Cs2 S1 Sr2 Te2 in C2/m; r2SCAN; average distance from Cs to its 2 nearest neighbors: 3.607 Å